formula; symmetry; system; method; remark; result
ordered Hf0.5Zr0.5O2; Pc, monoclinic; O vacancy defect next to an O vacancy defect (VO–VO), ordered alloy; r2SCAN; -; "binding energy Eb (positive if bound) for (Vac_O-Vac_O) (q = +4) formed from Vac_O (q = +2) + Vac_O (q = +2) -0.11 eV; binding energy Eb (positive if bound) for (Vac_O-Vac_O) (q = +2) formed from Vac_O (q = +1) + Vac_O (q = +1) -0.02 eV; binding energy Eb (positive if bound) for (Vac_O-Vac_O) (q = +1) formed from Vac_O (q = 0) + Vac_O (q = +1) 0.07 eV; binding energy Eb (positive if bound) for (Vac_O-Vac_O) (q = 0) formed from Vac_O (q = 0) + Vac_O (q = 0) 0.01 eV; binding energy Eb (positive if bound) for (Vac_O-Vac_O) (q = -2) formed from Vac_O (q = -1) + Vac_O (q = -1) 0.26 eV; binding energy Eb (positive if bound) for (Vac_O-Vac_O) (q = -4) formed from Vac_O (q = -2) + Vac_O (q = -2) 0.31 eV"
β-Ga2O3; -; Zn on the Ga site next to Li on the Ga site (ZnGa–LiGa); r2SCAN; the host may rearrange around Li_Ga–Zn_Ga(+1); binding energy Eb (positive if bound) for (Li_Ga-Zn_Ga) (q = +1) formed from Li_Ga (q = +1) + Zn_Ga (q = 0) 0.55 eV
monoclinic HfO2; P2_1/c, monoclinic; Si on the Hf site next to Al on the Hf site (SiHf–AlHf); r2SCAN; "some electrons of Al_Hf–Si_Hf(-3) may be the host's own; some electrons of Si_Hf(-2) may be the host's own"; binding energy Eb (positive if bound) for (Al_Hf-Si_Hf) (q = -3) formed from Al_Hf (q = -1) + Si_Hf (q = -2) 0.05 eV
wurtzite GaN; P63mc; Be on Ga's site next to Li on Ga's site; HSE06; the host may rearrange around Be_Ga–Li_Ga(+1); binding energy Eb (positive if bound) for (Be_Ga-Li_Ga) (q = +1) formed from Be_Ga (q = 0) + Li_Ga (q = +1) 1.27 eV